Simulation summary

- fcc Ar in #225: rVV10 unit-cell volume 138.5 Å³, number of atoms in the cell 4
- Pt-Cu compound Pt₃Cu₅ in #194: DFT (r2SCAN) unit-cell volume 210.6 Å³, number of formula units Z 2
- CsCd4S4Br in P3m1: hybrid DFT (HSE06) unit cell volume (10 atoms) 285.4 Å³
- zirconium cobalt silicide Zr₂Co₁₂Si₇ in #174: DFT (r2SCAN) unit-cell volume (Z = 1) 250.5 Å³, volume per atom 11.93 Å³
- Co2Si3 in P-3m1: DFT (r2SCAN) unit cell volume 57.80 Å³, number of atoms in the cell 5, volume per atom 11.56 Å³
- NaLiB₂C₂ in #187: DFT (r2SCAN) cell volume V 102.0 Å³, number of atoms in the cell 12
- LaCu2Zn2B in P4/mmm: hybrid DFT (HSE06) cell volume V 96.67 Å³, number of atoms in the cell 6
- yttrium tantalum oxide YTaO₄ in #115: CHGNet 0.3.0 (machine-learned potential) unit-cell volume 70.17 Å³, number of formula units Z 1
- cubic perovskite CsCaF₃ in #221: PET-OMAD-S+D3(BJ) (machine-learned potential) volume of the conventional unit cell (Z = 1) 88.10 Å³, volume per atom 17.62 Å³
- calcium lutetium scandium oxide CaLuScO₄ in #62: PBE0 unit cell volume 347.2 Å³, number of atoms in the cell 28
- platinum lead silicide Pt₅PbSi in #123: DFT (r2SCAN) cell volume V 115.1 Å³, number of atoms in the cell 7, volume per atom 16.45 Å³
- beryllium aluminum sulfide BeAl₂S₄ in #82: DFT (r2SCAN) volume of the conventional unit cell 268.0 Å³, number of atoms in the cell 14
- strontium cobalt ruthenium oxide SrCoRuO₅ in #15: hybrid DFT (HSE06) cell volume V 410.9 Å³, number of atoms in the cell 32
- TiAl3Co4 in Im-3m: PET-OMat-S (machine-learned potential) unit cell volume 191.9 Å³, number of formula units Z 2
- cesium potassium palladium bromide CsKPdBr₄ in #47: r2SCAN+rVV10 cell volume 257.1 Å³, number of formula units Z 1
- BaSrLaTaO₆ in #8: SevenNet-0 (machine-learned potential) conventional cell volume (Z = 2) 321.0 Å³, volume per atom 16.05 Å³
- TiV2CN2 in P3m1: BEEF-vdW cell volume (6 atoms) 55.88 Å³
- V-Mn-Co-Pt compound VMnCoPt in #47: DFT (r2SCAN) volume of the conventional unit cell (Z = 1) 53.44 Å³, volume per atom 13.36 Å³
- rubidium niobium oxide RbNbO₃ in #99: TPSS volume of the unit cell 85.47 Å³, number of formula units Z 1
- Ca3PSb in Pmm2: DFT-PBE cell volume V 175.0 Å³, number of atoms in the cell 5
- Sn4Si3C in Cm: DFT-PBEsol unit cell volume 385.6 Å³, number of atoms in the cell 16
- SrPbTi2O6 in P4/mmm: DFT-PBEsol volume of the conventional unit cell (Z = 1) 119.4 Å³, volume per atom 11.94 Å³
- Y6ScInN8 in R-3m: DFT-PBEsol unit cell volume (hexagonal axes, 48 atoms) 656.2 Å³, volume per atom 13.67 Å³
- Mg-Nb-Ru-Al compound MgNbRuAl in #216: DFT (r2SCAN) unit cell volume (16 atoms) 247.6 Å³, volume per atom 15.48 Å³
- Zr₄SiC₂ in #63: vdW-DF3-opt2 unit cell volume (28 atoms) 447.1 Å³, volume per atom 15.97 Å³
- lithium chromium titanium oxide Li₃Cr₂TiO₆ in #2: r2SCAN+U unit cell volume 107.5 Å³, number of atoms in the cell 12, volume per atom 8.960 Å³
- vanadium indium oxide VIn₃O₆ in #146: DFT (r2SCAN) volume of the conventional unit cell (hexagonal axes) 363.7 Å³, number of atoms in the cell 30
- tungsten niobium carbide W₄NbC₅ in #38: DFT (r2SCAN) unit-cell volume (20 atoms) 212.5 Å³
- cadmium mercury zinc selenide Cd₂HgZn₂Se₅ in #160: DFT (r2SCAN) conventional cell volume (hexagonal axes, 30 atoms) 794.9 Å³
- lithium indium oxide Li₅InO₄ in #12: DFT-PBEsol volume of the conventional unit cell (20 atoms) 212.5 Å³, volume per atom 10.62 Å³
- InGaSe2 in P63mc: PBE+D3(BJ) volume of the conventional unit cell (8 atoms) 215.3 Å³
- LaP in P63/mmc: DFT-PBE cell volume (Z = 2) 109.4 Å³, volume per atom 27.34 Å³